Calculated properties

1. Ag2Al9Cu4 (space group P-1): SCAN+rVV10 (remark: doubtful: it includes the strain energy of another functional's geometry) relative energy E_rel (reference: C2 ordering) -0.245 meV atom⁻¹